Simulation summary

Mg2SnSiN4 (Cm, no. 8), periodic 1/1 multilayer by PBEsol+D3(BJ) (remark: doubtful: it includes the strain energy of another functional's geometry) -> formation energy from the elements -0.80 eV per atom
Cs2Ba3Cu2Sb2S10 (C2/m, no. 12) by r2SCAN and r2SCAN+rVV10 -> static relative permittivity 11.9